Computed values

With r2SCAN, we obtain for Mg26ZnO27 in Fm-3m a unit-cell volume of 1998 Å³ and a number of atoms in the cell of 216.

With r2SCAN, we obtain for Fe2Al3Ti5N10 in P3m1, #156 a unit cell volume of 400.8 Å³, a number of atoms in the cell of 40 and a volume per atom of 10.02 Å³.

With r2SCAN, we obtain for rocksalt CaO a volume of the unit cell of 111.2 Å³, a number of formula units Z of 4 and a volume per atom of 13.90 Å³.

Calculations on CsRbI2Cl12 in R-3m with HSE06 yield a volume of the conventional unit cell (hexagonal axes, 48 atoms) of 1640 Å³ and a volume per atom of 34.17 Å³.

With HSE06, we obtain for AuCrS2 in P2/c, #13 (remark: not the ground state) a unit-cell volume of 151.2 Å³, a number of atoms in the cell of 8 and a volume per atom of 18.91 Å³.

Calculations on Li3CuMn2S4 in P-42m, #111 with PBE yield a unit cell volume (Z = 1) of 181.8 Å³.

With LDA, we obtain for Sr2TiSnO6 in Fm-3m, #225 a cell volume V (40 atoms) of 488.3 Å³.

With r2SCAN+rVV10, we obtain for C4H12Cl3N4O2Rh in P-1, #2 a cell volume V of 585.0 Å³ and a number of formula units Z of 2.

With r2SCAN, we obtain for AlB2 in P6/mmm, #191 a conventional cell volume of 25.38 Å³ and a number of atoms in the cell of 3.

With HSE06, we obtain for LaBiFe2O6 in R3, #146 a volume of the unit cell (hexagonal axes, Z = 3) of 367.5 Å³.

With r2SCAN+U, we obtain for ZrVO4 in P2/c, #13 a volume of the conventional unit cell of 124.9 Å³ and a number of atoms in the cell of 12.

With PBEsol, we obtain for Pb2CdZnSe4 in P3m1, #156 a cell volume V of 245.4 Å³ and a number of formula units Z of 1.

With r2SCAN, we obtain for BaCuGa2 in Cmcm a conventional cell volume (16 atoms) of 365.3 Å³.

With SevenNet-l3i5 (machine-learned potential), we obtain for Pt2Ge in P6_3/mmc, #194 (remark: doubtful: it relaxed to a cell whose proportions differ from the given one's by over 8%) a volume of the unit cell of 94.78 Å³ and a number of atoms in the cell of 6.

With PBE, we obtain for YScCu2 in Fm-3m, #225 a cell volume (16 atoms) of 307.8 Å³ and a volume per atom of 19.24 Å³.

With CAM-B3LYP, we obtain for Ba2UCuO6 in I4/mmm, #139 a cell volume (Z = 2) of 301.0 Å³.